compound	symmetry	case	theory	remark	result	measured
Sr₂ScRuO₆ (strontium scandium ruthenium oxide)	Fm3̄m	-	DFT-HSE06	not the ground state	V/N 12.6 Å³/atom	-
CsRbAg₂PdTe₃	Pbcm	-	r2SCAN+rVV10	-	ρ 5.82 g/cc; E_hull (compound itself excluded from the hull) 83 meV per atom; cohesive energy per atom 3.09 eV atom⁻¹; electronic density of states at the Fermi level N(EF) 0.25 per eV per atom	-
GaRuNbO6	P312	-	DFT-r2SCAN	-	ρ 6.27 g/cc; E_hull (compound itself excluded from the hull) 176 meV per atom; cohesive energy per atom 5.56 eV atom⁻¹	-
CsNiAsO4	R-3	-	r2SCAN+U	-	electron effective mass m* 0.44 m0	-
Ti-W-Al compound Ti₂WAl₂	C2/m	(001) in-plane biaxial strain of -1.2%	PET-OMat-S (machine-learned potential)	-	E_strain 4.087 meV per atom; average in-plane stress (tensile positive) -3.450 GPa	-
CoRuF₆ (cobalt ruthenium fluoride)	P1̄	-	r2SCAN+U+rVV10	-	ρ 4.74 g/cc; E_hull (compound itself excluded from the hull) -35 meV per atom	-
C₃₀H₂₆CuN₄O₄	P1̄	-	r2SCAN+rVV10	-	V/N 9.5 Å³/atom	-
SrCr(PO₄)₂	C2/m	-	r2SCAN+U	-	magnetization M 0.17 μB/atom	-
CrNi2	I4/mmm	-	DFT-r2SCAN	-	magnetization M 0.18 μB/atom	-
Ni-Cu-Zn compound Ni₃Cu₄Zn	C2/m	-	DFT-r2SCAN	-	density of states at the Fermi level 0.55 per eV per atom	-
AlZrSbO6	P42nm	electrons	r2SCAN+SOC	-	maximum PF/τ at 300 K 4.8 ×10¹⁰ W/(m K² s); maximum PF/τ at 600 K 15 ×10¹⁰ W/(m K² s); maximum PF/τ at 900 K 27 ×10¹⁰ W/(m K² s)	-
Li₂ZrF₆ (lithium zirconium fluoride)	P3̄1m	-	WC	-	VRH shear modulus G 38.66 GPa; VRH-averaged elastic modulus E 95.42 GPa; c11 100.8 GPa; c12 28.84 GPa; c13 42.81 GPa	-
half-Heusler HfIrBi	-	holes in the valence band	r2SCAN+SOC	The undoped crystal's own electrons and holes change the coefficient by 10 μV/K or more up to 10¹⁹ per cm³ at 300 K, up to 10²⁰ at 600 K and up to 10²⁰ at 900 K, and the second set's often at heavier doping and lower temperature too. Those values, of which some even have their sign reversed, hang on the gap, and on giving electrons and holes the same relaxation time. HSE06 gives these bands no gap	Seebeck coefficient α for a doping density of 1e+18/cm³ at 900 K -15 μV K⁻¹; Seebeck coefficient α for a doping density of 1e+19/cm³ at 900 K 9 μV K⁻¹; Seebeck coefficient α for a doping density of 1e+20/cm³ at 900 K 162 μV K⁻¹; Seebeck coefficient α for a doping density of 1e+21/cm³ at 900 K 126 μV K⁻¹	-
CH3O3	P21/c	-	r2SCAN+rVV10	-	distance between the nearest hydrogen and oxygen atoms 0.98 Å; distance between the nearest carbon and oxygen atoms 1.23 Å	-
orthorhombic Sc₂W₃O₁₂	-	substitutional zirconium on the scandium site (Zr_Sc), Δμ at the growth limit of lowest defect ΔHf	r2SCAN with HSE06 band edges	further charges may be stable	formation energy with the Fermi level at midgap -0.42 eV	-
ZrS3	P21/m	-	PBE0	-	maximum phonon frequency at Γ with the non-analytical term correction 562 cm^-1	-
Al on F-terminated diamond(111)	-	-	r2SCAN with HSE06 band edges	this method failed its lab check	Schottky barrier to the conduction band 0.73 eV; Schottky barrier to the valence band 4.56 eV	-
Au(SeO3)Cl	P-1	interstitial H	r2SCAN+rVV10 with HSE06 band edges	-	(0/+) donor level above the valence band 1.90 eV; (0/+) donor level below the conduction band 0.85 eV	-
Zn₂CoTa₂O₈ (zinc cobalt tantalum oxide)	C2/c	-	r2SCAN+U	-	C11 206 GPa; C12 119 GPa; C13 82.3 GPa; C22 278 GPa; C23 131 GPa; C33 262 GPa	-
amorphous antimony-tellurium-sulfur (49 at.% Sb, 32 at.% Te and 19 at.% S)	-	-	r2SCAN+rVV10	a learned potential made the glass	harmonic specific heat at 500 K 0.231 kJ/(kg K); harmonic specific heat at 600 K 0.232 kJ/(kg K)	-
TlSrNpBr6	P-31c	-	r2SCAN+U	-	μ_0M_s 0.13 T	-
Ge₃O₄	P4₂/mbc	-	DFT-r2SCAN	-	G 31.5 GPa; E 84.4 GPa; Poisson's coefficient ν 0.34; ρ 5.13 g/cc; bulk modulus 85.9 GPa; universal anisotropy 7.9	-
TeBr4	C2/c	-	r2SCAN+rVV10	-	formation energy relative to the convex hull 0.0 meV per atom; cohesive energy per atom 2.08 eV atom⁻¹; ρ 4.45 g/cc; formation energy E_f calculated with spin–orbit coupling (SOC) -0.390 eV atom⁻¹	cohesive energy 1.76 eV per atom (heats of formation), density 4.31 g/cm³ (monoclinic, 288 K), formation enthalpy -190.4 kJ/mol, or -0.3947 eV/atom (298.15 K)
LaGeSb	Cmcm	-	r2SCAN+rVV10	-	absorption cross section per unit volume of a small sphere in water from 400 to 700 nm 15 μm²/μm³; absorption cross section per unit volume of a small sphere in water from 700 to 1350 nm 5.6 μm²/μm³	-
A-type La₂O₃	-	sheared by +3.6% between the [11̄00] and [0001] axes	HLE16	doubtful	calculated minimum direct band gap 2.301 eV	La2O3 (C-form, Ia-3): optical gap 5.6 eV (film, onset of strong absorption, UV absorption edge)
Ti6CN5	C2/m	-	DFT-r2SCAN	-	optical reflectivity R at 450 nm 23 %; optical reflectivity R at 550 nm 37 %; optical reflectivity R at 633 nm 74 %; optical reflectivity R at 650 nm 77 %	-
Hg3ZnS4	P-43m	S on Hg's site, in the growth that favours it most	r2SCAN+rVV10 with HSE06 band edges	-	energy of formation for net charge +4 with the electron chemical potential at the VBM 1.48 eV; energy of formation for net charge +3 with the electron chemical potential at the VBM 1.11 eV; energy of formation for net charge +2 with the electron chemical potential at the VBM 0.84 eV; energy of formation for net charge +1 with the electron chemical potential at the VBM 1.01 eV; energy of formation for net charge 0 with the electron chemical potential at the VBM 1.55 eV; energy of formation for net charge -1 with the electron chemical potential at the VBM 2.88 eV	-
amorphous gallium-selenium (16 at.% Ga and 84 at.% Se)	-	-	r2SCAN+rVV10	a learned potential made the glass; this method failed its lab check; its conductivities tend to be low	AF thermal conductivity at 600 K 0.150 W/m-K	-
AgSbS	Pnma	-	DFT-HSE06	-	E 38.7 GPa; G 14 GPa; incompressibility 42 GPa	-
ordered Hf₀.₇₅Zr₂.₂₅O	R32	-	DFT-r2SCAN	metallic, and in good metals electrons carry most of the heat	ratio of bulk modulus to shear modulus 2.06; speed of sound (longitudinal) 5.36 km s⁻¹; vt 2.91 km s⁻¹; average acoustic velocity 3.25 km s⁻¹; TD 371 K; glass limit of κ_lat 0.91 W/m-K	-
Rb₆AgF₈ (rubidium silver fluoride)	P1̄	-	DFT-r2SCAN	-	conduction-band density-of-states effective mass 21 m0; conduction band effective density of states Nc at 300 K 2.5e+21 cm^-3; energy separation to the next conduction band of the same spin 3.76 eV; absolute energy difference between the majority- and minority-spin conduction band edges 3.71 eV; density of states effective mass of holes 22 m0; effective density of states for holes at T = 300 K 2.6e+21 cm^-3	-
MgV₃O₈ (magnesium vanadium oxide)	P2₁/c	-	r2SCAN+U	-	V/N 12.4 Å³/atom	-